DFT results

According to PBEsol, Pb₃S₂Se (C2/c) has an elastic Debye temperature of 221.1 K.